Crystal & Symmetry & Theory & Result \\
\hline
nickel platinum germanide (Ni$_6$PtGe) & P4/mmm & DFT-r2SCAN & volume of the unit cell (Z = 1) 91.76 Å³ \\
La-Ni-Al compound LaNiAl$_3$ & I4mm & DFT-r2SCAN & cell volume (Z = 2) 192.5 Å³ \\
sodium nickel gallium oxide (NaNi$_2$GaO$_6$) & Pmm2 & r²SCAN+U+rVV10 & conventional cell volume 456.8 Å³; number of formula units Z 4 \\
cadmium iron nitride (CdFe$_3$N$_4$) & Pc & MACE-MPA-0 (machine-learned potential) & cell volume 177.6 Å³; number of atoms in the cell 16 \\
potassium silver chromium oxide (KAgCrO$_4$) & Cmcm & r²SCAN+rVV10 & conventional cell volume 416.9 Å³; number of formula units Z 4; volume per atom 14.89 Å³ \\
cadmium bismuth chloride (Cd$_2$BiCl) & R3m & RPBE & unit cell volume (hexagonal axes) 478.1 Å³; number of atoms in the cell 12; volume per atom 39.84 Å³ \\
cobalt aluminum silicide (Co$_2$AlSi$_2$) & P-3m1 & PW91 & volume of the unit cell (Z = 1) 62.07 Å³ \\
lutetium thallium carbide (Lu$_3$TlC) & Pm-3m & PET-OMat-S (machine-learned potential) & unit cell volume (5 atoms) 109.1 Å³; volume per atom 21.83 Å³ \\
gallium oxide (Ga$_2$O$_3$) & R-3 & PET-OMAD-S+D3(BJ) (machine-learned potential) & volume of the unit cell (hexagonal axes, 30 atoms) 301.1 Å³; volume per atom 10.04 Å³ \\
Ta-Ti-V-Fe compound Ta$_4$TiV$_3$Fe$_4$ & P2/m & vdW-DF2 & volume of the conventional unit cell (Z = 1) 177.9 Å³ \\
Ti$_2$ZrTaW$_4$Si$_4$ & Amm2 & PET-MAD-S 1.6 (machine-learned potential) & cell volume 362.1 Å³; number of formula units Z 2 \\
molybdenum ruthenium silicide (MoRu$_3$Si$_2$) & P4/mmm & DFT-r2SCAN & conventional cell volume 78.32 Å³; number of atoms in the cell 6 \\
KTl2AsO4 & I-42m & DFT-PBEsol & unit cell volume (16 atoms) 307.7 Å³ \\
Ag$_2$ZnSnS$_2$Se$_2$ & Fmm2 & HSE12 & unit-cell volume (Z = 4) 792.8 Å³; volume per atom 24.78 Å³ \\
Ca4Cu3Zn2P5 & P63/mmc & DFT-r2SCAN & conventional cell volume (28 atoms) 519.4 Å³; volume per atom 18.55 Å³ \\
SrGeP2 & P3m1 & PET-OMat-S (machine-learned potential) & volume of the unit cell (4 atoms) 116.1 Å³ \\
Cd4SSe2Te & P3m1 & PBE+D3(BJ) & unit-cell volume 233.2 Å³; number of formula units Z 1 \\
Zn3CdTe4 & Amm2 & bond-order (force field) & cell volume V (16 atoms) 496.5 Å³; volume per atom 31.03 Å³ \\
Ca$_3$Cr$_2$Si$_3$O$_{12}$ garnet & - & r²SCAN+U & volume of the conventional unit cell (160 atoms) 1731 Å³; volume per atom 10.82 Å³ \\
SnGeSi & P-3m1 & GFN1-xTB (tight binding) & volume of the unit cell 156.0 Å³; number of atoms in the cell 6; volume per atom 26.00 Å³ \\
scandium vanadium boride (ScVB$_2$) & Pmn2$_1$ & DFT-PBEsol & unit cell volume (8 atoms) 85.75 Å³ \\
B1 ScN & - & DFT-PBEsol & unit-cell volume 89.47 Å³; number of atoms in the cell 8 \\
GaSiO$_3$ & P-31m & DFT-r2SCAN & cell volume (Z = 2) 114.2 Å³ \\
indium titanium chloride (In$_2$TiCl$_6$) & Fm-3m & HSEsol & unit-cell volume 910.4 Å³; number of formula units Z 4 \\
potassium vanadium nitride (KVN$_2$) & Fd-3m & DFT-PBEsol & cell volume V 552.2 Å³; number of formula units Z 8; volume per atom 17.26 Å³ \\
RuCuNb2 & P4/mmm & DFT-r2SCAN & conventional cell volume 61.79 Å³; number of formula units Z 1; volume per atom 15.45 Å³ \\
Hf-Au-Ag-Al compound Hf$_4$AuAgAl$_6$ & C2/m & DFT-PBE & unit-cell volume 421.4 Å³; number of formula units Z 2; volume per atom 17.56 Å³ \\
LiLaBi2O7 & I-4m2 & PET-OMAD-S (machine-learned potential) & cell volume V (Z = 2) 335.1 Å³; volume per atom 15.23 Å³ \\
Ti-Ta-Cr compound TiTaCr$_4$ & F-43m & DFT-r2SCAN & unit cell volume 322.3 Å³; number of formula units Z 4; volume per atom 13.43 Å³ \\
Pr-Fe-Ni compound PrFeNi$_4$ & P-6m2 & DFT-PBEsol & volume of the unit cell (Z = 1) 79.33 Å³ \\
Sc$_{12}$Co$_2$IrInSi$_2$ & Immm & DFT-r2SCAN & unit cell volume (Z = 2) 728.3 Å³ \\
beryllium cadmium selenide (BeCd$_3$Se$_4$) & P-43m & DFT-PBEsol & unit cell volume (8 atoms) 198.6 Å³ \\